SrCuSF (No. 129), vanadium replacing Cu by HSE06 => transition level ε(2+/1+) measured from the VBM 0.49 eV, transition level ε(2+/1+) measured down from the CBM 2.38 eV, transition level ε(1+/0) measured from the VBM 1.68 eV, donor ionization energy (1+/0) 1.19 eV, acceptor ionization energy (0/1-) 2.46 eV, transition level ε(0/1-) measured down from the CBM 0.41 eV
cubic Hf3N4, P replacing N (P_N) by r²SCAN with HSE06 band edges => transition level ε(2+/0) measured from the VBM 0.50 eV, transition level ε(2+/0) measured down from the CBM 1.45 eV
zinc-blende GaAs (F-43m), Be on Ga's site next to O on As's site by HSE06 (remark: the host may rearrange around Be_Ga–O_As(-2)) => transition level ε(0/2-) measured from the VBM 1.18 eV, transition level ε(0/2-) measured down from the CBM 0.16 eV
Cu2HgSiTe3Se (No. 8), Se vacancy (V_Se) by DD-RSH-CAM => acceptor ionization energy (0/1-) 0.78 eV, transition level ε(0/1-) measured down from the CBM 0.11 eV, transition level ε(1-/2-) measured from the VBM 0.89 eV, transition level ε(1-/2-) measured down from the CBM 0.00 eV
BaPtCl6 (No. 15), Fe replacing Pt (Fe_Pt) by r²SCAN+rVV10 with HSE06 band edges => transition level ε(1+/0) measured from the VBM 0.62 eV, donor ionization energy (1+/0) 2.48 eV, acceptor ionization energy (0/1-) 1.37 eV, transition level ε(0/1-) measured down from the CBM 1.73 eV
RbKS (Pnma), Cl on S's site by HSE06 => transition level ε(1+/0) measured from the VBM 3.33 eV, donor ionization energy (1+/0) 0.07 eV
baddeleyite-type HfO2, Sc–vacancy complex (Sc_Hf–V_O) by PBE0 (remark: at or just beyond a band edge in HSE06) => transition level ε(2-/3-) measured from the VBM 6.21 eV, transition level ε(2-/3-) measured down from the CBM 0.24 eV
CdZn3Se4 (No. 38), N replacing Se (N_Se), Wyckoff 2b, (x, y, z) = (0.5, 0, 0.86) by r²SCAN+rVV10 with HSE06 band edges (remark: further charges may be stable) => acceptor ionization energy (0/1-) 0.07 eV, transition level ε(0/1-) measured down from the CBM 1.96 eV